Simulation summary

Calculations on CuHg2AlSe4 (space group I-42m) with r²SCAN yield a max. Γ phonon freq. (computed cell) of 335.4 cm^-1. Calculations on RbICl2 (space group R-3m) with SG4 yield a max. Γ phonon freq. (computed cell) of 265.7 cm^-1. With MACE-MPA-0 (machine-learned potential), we obtain for KSe8 (potassium selenide) (space group I-4m2, No. 119) a max. Γ phonon freq. (computed cell) of 261.4 cm^-1. Calculations on CaNbNO2 (space group I4cm, No. 108) with r²SCAN yield a max. Γ phonon freq. (computed cell) of 934.6 cm^-1. Calculations on Cu2GaAlSeS3 (space group P1) with HSE yield a max. Γ phonon freq. (computed cell) of 433.8 cm^-1 and an enthalpy of mixing ΔH_mix from the I-4 end members Cu2GaAlSe4 and Cu2GaAlS4 of 5.430 meV/atom. Calculations on CdSnSe (cadmium tin selenide) (space group Cmme, No. 67) with PET-OMat-S (machine-learned potential) yield a max. Γ phonon freq. (computed cell) of 123.7 cm^-1. Calculations on Ca2HfZrGe2O10 (space group P-1) with r²SCAN (remark: doubtful: the cells may differ in a second way, such as a distortion that only some of them made, so their differences needn't come from the stated change) yield a max. Γ phonon freq. (computed cell) of 864.9 cm^-1. With HSE, we obtain for Cs2RbTlPd2S4 (space group Cm, No. 8) a max. Γ phonon freq. (computed cell) of 329.5 cm^-1 and an enthalpy of mixing ΔH_mix from the Imm2 end members CsRbPdS2 and CsTlPdS2 of -3.284 meV/atom. Calculations on the Ba-La compound Ba5La (space group P4/mmm, No. 123) with HISS (remark: doubtful: it relaxed to a cell whose proportions differ from the given one's by over 8%) yield a max. Γ phonon freq. (computed cell) of 83.01 cm^-1. With PET-OMat-S (machine-learned potential), we obtain for Lu2ZrP3 (lutetium zirconium phosphide) (space group I4/mmm, No. 139) a max. Γ phonon freq. (computed cell) of 313.7 cm^-1.